Na2SeS (P6_3mc), biaxial ε∥ = +1.6%, (10-10) plane | GW (G0W0 from r2SCAN) | theoretical direct band gap: 2.685 eV